Simulation summary

Task: estimate the rigid-ion Morse (force field) result for tetragonal SrAl2ZrO6 (I-42m).
Answer: volume of the conventional unit cell (Z = 2) 206.6 Å³

Q: What does r2SCAN give for monoclinic Y2AlTeSeBr3Cl2 (C2)?
A: The volume of the conventional unit cell is 1359 Å³ and the number of atoms in the cell is 40.